Sc$_{24}$In$_7$GaS$_{48}$ (space group R3, No. 146); r2SCANh; formation enthalpy -1.83 eV atom⁻¹
La2MgTiO6 (space group P21/c); MS2; formation enthalpy -3.40 eV atom⁻¹
CaCu$_2$GeTe$_4$ (space group I$\bar{4}$2m, No. 121); DFT-HSE06; formation enthalpy -0.53 eV atom⁻¹
Pt$_7$In (space group Fm$\bar{3}$m, No. 225); DFT-r2SCAN; formation enthalpy -0.21 eV atom⁻¹
CaGa$_3$Al (space group I4mm, No. 107); DFT-r2SCAN; formation enthalpy -0.38 eV atom⁻¹
OsAlCl6 (space group R-3m); r2SCAN+rVV10 (remark: not the ground state); formation enthalpy -1.08 eV atom⁻¹
VNi$_5$Ga$_4$ (space group P4/mmm, No. 123); DFT-r2SCAN; formation enthalpy -0.32 eV atom⁻¹
KMnIrP$_2$ (space group I$\bar{4}$m2, No. 119); DFT-r2SCAN; formation enthalpy -0.67 eV atom⁻¹